Simulation summary

r2SCAN+SOC predicts that p-type carriers in strontium scandate (SrSc2O4) (Cmcm) has a thermoelectric power at 300 K and a carrier density of 1e+18 cm⁻³ of 713 μV K⁻¹, a thermoelectric power at 300 K and a carrier density of 1e+19 cm⁻³ of 515 μV K⁻¹, a thermoelectric power at 300 K and a carrier density of 1e+20 cm⁻³ of 322 μV K⁻¹ and a thermoelectric power at 300 K and a carrier density of 1e+21 cm⁻³ of 154 μV K⁻¹.

HSE06+SOC predicts that conduction-band electrons in MgAgAs-type ScAuSn has a thermoelectric power at 300 K and a carrier density of 1e+18 cm⁻³ of -182 μV K⁻¹, a thermoelectric power at 300 K and a carrier density of 1e+19 cm⁻³ of -329 μV K⁻¹, a thermoelectric power at 300 K and a carrier density of 1e+20 cm⁻³ of -155 μV K⁻¹ and a thermoelectric power at 300 K and a carrier density of 1e+21 cm⁻³ of -39 μV K⁻¹.

HSE06+SOC gives electrons in 1T-TiS2 (P-3m1) a thermoelectric power at 300 K and a carrier density of 1e+18 cm⁻³ of -576 μV K⁻¹, a thermoelectric power at 300 K and a carrier density of 1e+19 cm⁻³ of -379 μV K⁻¹, a thermoelectric power at 300 K and a carrier density of 1e+20 cm⁻³ of -193 μV K⁻¹ and a thermoelectric power at 300 K and a carrier density of 1e+21 cm⁻³ of -68 μV K⁻¹.

HSE06+SOC gives p-type carriers in bismuth(III) arsenate (BiAsO4) (P21/c) a thermoelectric power at 300 K and a carrier density of 1e+18 cm⁻³ of 723 μV K⁻¹, a thermoelectric power at 300 K and a carrier density of 1e+19 cm⁻³ of 524 μV K⁻¹, a thermoelectric power at 300 K and a carrier density of 1e+20 cm⁻³ of 327 μV K⁻¹ and a thermoelectric power at 300 K and a carrier density of 1e+21 cm⁻³ of 135 μV K⁻¹.

r2SCAN+SOC predicts that conduction-band electrons in YInF6 (Fm-3m) has a thermoelectric power at 300 K and a carrier density of 1e+18 cm⁻³ of -442 μV K⁻¹, a thermoelectric power at 300 K and a carrier density of 1e+19 cm⁻³ of -248 μV K⁻¹, a thermoelectric power at 300 K and a carrier density of 1e+20 cm⁻³ of -89 μV K⁻¹ and a thermoelectric power at 300 K and a carrier density of 1e+21 cm⁻³ of -21 μV K⁻¹.

r2SCAN+SOC predicts that p-type carriers in PbB2O3F2 (P31m) has a thermoelectric power at 300 K and a carrier density of 1e+18 cm⁻³ of 735 μV K⁻¹, a thermoelectric power at 300 K and a carrier density of 1e+19 cm⁻³ of 538 μV K⁻¹, a thermoelectric power at 300 K and a carrier density of 1e+20 cm⁻³ of 344 μV K⁻¹ and a thermoelectric power at 300 K and a carrier density of 1e+21 cm⁻³ of 170 μV K⁻¹.

HSE06+SOC gives electrons in X2-Y2SiO5 (C2/c) a thermoelectric power at 300 K and a carrier density of 1e+18 cm⁻³ of -418 μV K⁻¹, a thermoelectric power at 300 K and a carrier density of 1e+19 cm⁻³ of -226 μV K⁻¹, a thermoelectric power at 300 K and a carrier density of 1e+20 cm⁻³ of -78 μV K⁻¹ and a thermoelectric power at 300 K and a carrier density of 1e+21 cm⁻³ of -11 μV K⁻¹.

HSE06+SOC predicts that p-type carriers in copper(I) oxide (Cu2O) (Fd-3m) has a thermoelectric power at 300 K and a carrier density of 1e+18 cm⁻³ of 537 μV K⁻¹, a thermoelectric power at 300 K and a carrier density of 1e+19 cm⁻³ of 340 μV K⁻¹, a thermoelectric power at 300 K and a carrier density of 1e+20 cm⁻³ of 162 μV K⁻¹ and a thermoelectric power at 300 K and a carrier density of 1e+21 cm⁻³ of 78 μV K⁻¹.

r2SCAN+SOC predicts that conduction-band electrons in orthorhombic potassium cadmium fluoride (Pnma) has a thermoelectric power at 300 K and a carrier density of 1e+18 cm⁻³ of -404 μV K⁻¹, a thermoelectric power at 300 K and a carrier density of 1e+19 cm⁻³ of -213 μV K⁻¹ and a thermoelectric power at 300 K and a carrier density of 1e+20 cm⁻³ of -68 μV K⁻¹.

HSE06+SOC gives conduction-band electrons in monazite-type strontium selenate a thermoelectric power at 300 K and a carrier density of 1e+18 cm⁻³ of -407 μV K⁻¹, a thermoelectric power at 300 K and a carrier density of 1e+19 cm⁻³ of -216 μV K⁻¹ and a thermoelectric power at 300 K and a carrier density of 1e+20 cm⁻³ of -70 μV K⁻¹.

HSE06+SOC predicts that conduction-band electrons in ε-indium monoselenide has a thermoelectric power at 300 K and a carrier density of 1e+18 cm⁻³ of -232 μV K⁻¹, a thermoelectric power at 300 K and a carrier density of 1e+19 cm⁻³ of -81 μV K⁻¹ and a thermoelectric power at 300 K and a carrier density of 1e+20 cm⁻³ of -20 μV K⁻¹.

HSE06+SOC predicts that conduction-band electrons in CdInPS (R3m) has a thermoelectric power at 300 K and a carrier density of 1e+18 cm⁻³ of -229 μV K⁻¹, a thermoelectric power at 300 K and a carrier density of 1e+19 cm⁻³ of -80 μV K⁻¹ and a thermoelectric power at 300 K and a carrier density of 1e+20 cm⁻³ of -22 μV K⁻¹.

r2SCAN+SOC predicts that holes in chalcopyrite NaPN2 (I-42d) has a thermoelectric power at 300 K and a carrier density of 1e+18 cm⁻³ of 771 μV K⁻¹, a thermoelectric power at 300 K and a carrier density of 1e+19 cm⁻³ of 573 μV K⁻¹, a thermoelectric power at 300 K and a carrier density of 1e+20 cm⁻³ of 377 μV K⁻¹ and a thermoelectric power at 300 K and a carrier density of 1e+21 cm⁻³ of 195 μV K⁻¹.

r2SCAN+SOC gives p-type carriers in BiInS2 (C2/c) (remark: The undoped crystal's own electrons and holes change the coefficient by 10 μV/K or more up to 10²¹ per cm³ at 300 K, up to 10²¹ at 600 K and up to 10²¹ at 900 K, and the second set's often at heavier doping and lower temperature too. Those values, of which some even have their sign reversed, hang on the overlap, and on giving electrons and holes the same relaxation time. r2SCAN can close a real gap. HSE06 gives these bands no gap) a thermoelectric power at 300 K and a carrier density of 1e+20 cm⁻³ of -1 μV K⁻¹.

r2SCAN+SOC gives p-type carriers in CuZn2GaTe4 (I-42m) (remark: The undoped crystal's own electrons and holes change the coefficient by 10 μV/K or more up to 10¹⁸ per cm³ at 900 K, and the second set's often at heavier doping and lower temperature too. Those values hang on the gap, and on giving electrons and holes the same relaxation time. r2SCAN usually makes a gap too narrow. HSE06 gives these bands a gap of 1.54 eV) a thermoelectric power at 300 K and a carrier density of 1e+18 cm⁻³ of 443 μV K⁻¹, a thermoelectric power at 300 K and a carrier density of 1e+19 cm⁻³ of 252 μV K⁻¹, a thermoelectric power at 300 K and a carrier density of 1e+20 cm⁻³ of 96 μV K⁻¹ and a thermoelectric power at 300 K and a carrier density of 1e+21 cm⁻³ of 32 μV K⁻¹.

HSE06+SOC gives conduction-band electrons in AgAlGeSe4 (I-4) a thermoelectric power at 300 K and a carrier density of 1e+18 cm⁻³ of -442 μV K⁻¹, a thermoelectric power at 300 K and a carrier density of 1e+19 cm⁻³ of -249 μV K⁻¹, a thermoelectric power at 300 K and a carrier density of 1e+20 cm⁻³ of -92 μV K⁻¹ and a thermoelectric power at 300 K and a carrier density of 1e+21 cm⁻³ of -44 μV K⁻¹.